With r²SCAN+U, we obtain for tetragonal Cl3 Cr1 K1 (I4/mcm, #140) a unit cell volume (Z = 4) of 496.2 Å³.

Calculations on hexagonal Re1 Si1 Ti1 (P-62m, #189) with PET-OMAD-S (machine-learned potential) yield a cell volume V of 126.9 Å³ and a number of atoms in the cell of 9.

With r²SCAN, we obtain for triclinic potassium trifluorostannate(II) (P-1, #2) a unit cell volume of 746.0 Å³ and a number of formula units Z of 8.

Calculations on 1T-HfS2 (P-3m1) with DFT-LDA yield a unit cell volume of 61.91 Å³ and a number of atoms in the cell of 3.

Calculations on monoclinic Pa1 Rb2 Se4 U1 (P2/m, #10) with r²SCAN+rVV10 yield a unit-cell volume of 247.3 Å³ and a number of atoms in the cell of 8.

Calculations on hexagonal Al1 C1 Hf1 Ta1 (P-6m2, #187) with r²SCAN yield a volume of the conventional unit cell of 121.9 Å³ and a number of atoms in the cell of 8.

Calculations on orthorhombic Cl1 Cu2 Li2 N1 (Immm, #71) with GGA-PBEsol yield a unit cell volume (Z = 4) of 380.3 Å³.

With GGA-PBEsol, we obtain for In4As3Sb (Amm2) a unit cell volume of 477.2 Å³ and a number of atoms in the cell of 16.

With DFT-LDA, we obtain for tetragonal Cd4 Sc1 (I4/m, #87) a cell volume V (Z = 2) of 196.3 Å³.

With GGA-PBE, we obtain for NiPdSi2 (P21/m) a cell volume (Z = 2) of 109.5 Å³ and a volume per atom of 13.69 Å³.

Calculations on AgBiCl4 (C2/m) with optB88-vdW yield a unit cell volume of 318.8 Å³ and a number of formula units Z of 2.

Calculations on tetragonal Hf1 In1 Zn1 Zr1 (I4/mmm, #139) with r²SCAN yield a volume of the conventional unit cell of 317.0 Å³, a number of formula units Z of 4 and a volume per atom of 19.81 Å³.